Calculated properties

Sc6MgPt5 (Immm, #71) was studied in r2SCAN, where its colour CIELAB (L*) equals 72, its colour CIELAB (a*) equals 6, its colour CIELAB (b*) equals 16 and its colour CIELAB (C*) equals 17.
AgCu2O4 (I4_1/a, #88) was studied in r2SCAN, where its colour CIELAB (L*) equals 72, its colour CIELAB (a*) equals -1, its colour CIELAB (b*) equals -12 and its colour CIELAB (C*) equals 12.